When Nb$_{3}$HfC$_{2}$N$_{2}$ (No. 156) is calculated with PBEsol+DMFT, the electronic specific heat coefficient is 7.768 mJ/(mol K²).
When a NiRhTi$_{2}$Sb$_{2}$(11$\bar{2}$0) slab (No. 160) (4.2 Å film) is calculated with PBEsol+DMFT, the electronic specific heat coefficient is 33.900 mJ/(mol K²).
We ran PBEsol+DMFT on Al$_{2}$PdFe$_{2}$B$_{2}$ (No. 65) (-1.6% biaxial strain in the (001) plane) and found that its electronic specific heat coefficient is 34.125 mJ/(mol K²).
When GaCoMnTi (No. 216) is calculated with PBEsol+DMFT, the electronic specific heat coefficient is 49.84 mJ/(mol K²).
We ran PBEsol+DMFT on NbW2AlC2 (P63/mmc) and found that its electronic specific heat coefficient is 7.440 mJ/(mol K²).
When CuSe (I4/m) is calculated with PBEsol+DMFT, the electronic specific heat coefficient is 1.506 mJ/(mol K²).
When MnIr$_{4}$ (No. 12) (at 8 GPa) is calculated with PBEsol+DMFT, the electronic specific heat coefficient is 29.620 mJ/(mol K²).
When LiRuO3 (R3c) is calculated with PBEsol+DMFT, the electronic specific heat coefficient is 13.995 mJ/(mol K²).
When TiY$_{3}$O (No. 221) (on the lattice of Y3ZrO) is calculated with PBEsol+DMFT, the electronic specific heat coefficient is 22.280 mJ/(mol K²).
When Al$_{5}$GaNi$_{6}$ (No. 65) is calculated with PBEsol+DMFT, the electronic specific heat coefficient is 12.62 mJ/(mol K²).
We ran PBEsol+DMFT on CoGe2 (P42/mnm) and found that its electronic specific heat coefficient is 4.161 mJ/(mol K²).
When CoNbSi$_{2}$ (No. 129) is calculated with PBEsol+DMFT, the electronic specific heat coefficient is 5.004 mJ/(mol K²).
When Co3Ni4 (I4/mmm) (+2.4% uniaxial strain along [001]) is calculated with PBEsol+DMFT, the electronic specific heat coefficient is 142.52 mJ/(mol K²).
When a SnNiLaSi(001) slab (No. 63) (4.3 Å film) is calculated with PBEsol+DMFT, the electronic specific heat coefficient is 10.832 mJ/(mol K²).
When RhMo (No. 166) is calculated with PBEsol+DMFT, the electronic specific heat coefficient is 4.788 mJ/(mol K²).
We ran PBEsol+DMFT on Al$_{2}$Pd$_{3}$Ca (No. 191) and found that its electronic specific heat coefficient is 4.506 mJ/(mol K²).